{"formula": "(101) AgCu2SbSe4 surface", "sg": "I-42m", "case": "terminated by Ag over Se", "xc": "r2SCAN meta-GGA", "vacuum work function [eV]": 4.39}
{"formula": "SiO2", "sg": "P3221", "case": "Br migration by the interstitial mechanism, α-quartz, charge +1", "xc": "HSE06 hybrid DFT", "E_m along [0 0 1] [eV]": 0.48}
{"formula": "intermetallic SrPd3", "sg": "R-3m", "xc": "r2SCAN meta-GGA", "E_f [eV atom⁻¹]": -0.54}
{"formula": "ScZn3AlO6 (scandium zinc aluminum oxide)", "sg": "R3m", "case": "-2.25% biaxial strain in (11-20), no Poisson relaxation", "xc": "SevenNet-0 (machine-learned potential)", "energy relative to the unstrained structure [meV per atom]": 13.28, "mean in-plane stress σ_∥ (positive = tensile) [GPa]": -8.482}
{"formula": "intermetallic V3FePt12", "sg": "P4/mmm", "xc": "r²SCAN with spin–orbit coupling", "spin magnetization μ₀M [T]": 0.45}
{"formula": "intermetallic Fe2Ru9Cu", "sg": "P4/mmm", "xc": "SCAN", "remark": "doubtful", "mean density of states in a window of roughly ±0.4 eV centred on E_F [states/eV per atom]": 1.040, "spin polarization P close to the Fermi level [%]": 3.65, "largest on-site spin moment [μ_B]": 2.700}
{"formula": "Nb2VSb (niobium vanadium antimonide)", "sg": "Ama2", "xc": "r2SCAN meta-GGA", "magnitude of the spin contribution to the vanadium magnetic moment in the presence of SOC [μ_B]": 0.13}
{"formula": "AgSnO(AsO4)", "sg": "C2/c", "case": "antisite As on the Sn sublattice, in equilibrium with the competing phases the host would decompose into", "xc": "r²SCAN with HSE06 band edges", "remark": "further charges may be stable", "formation energy with the Fermi level at midgap [eV]": 0.74}
{"formula": "Heusler TmPd2Sn", "xc": "r2SCAN meta-GGA", "D_calc [g/cm3]": 11.12, "decomposition energy (negative if stable) [meV per atom]": -31, "Fermi-level density of states [per eV per atom]": 0.42}
{"formula": "La6Ag2AuC", "sg": "P21/c", "xc": "r2SCAN meta-GGA", "volume per atom [Å^3/atom]": 30.1}
{"formula": "SrLaRh2N2 (strontium lanthanum rhodium nitride)", "sg": "P-4m2", "xc": "r2SCAN meta-GGA", "average interband ε₂ between 800 and 2500 nm": 13}
{"formula": "La11Mn3C18 (lanthanum manganese carbide)", "sg": "R-3", "xc": "r²SCAN shifted to the HSE06 gap", "long-wavelength refractive index": 4.21, "high-frequency relative permittivity": 17.7, "n at 589 nm": 4.46, "static electronic birefringence": 0.823, "double refraction for 589 nm light": 1.136, "direct absorption onset at α = 1 μm⁻¹ [eV]": 0.90}